DFT results

- TiNiPd [P4/nmm]: DFT-r2SCAN unit-cell volume (6 atoms) 82.56 Å³
- ordered NiGe0.5Si0.5 [Pm, monoclinic]: DFT-PBE unit cell volume 151.0 Å³, number of atoms in the cell 12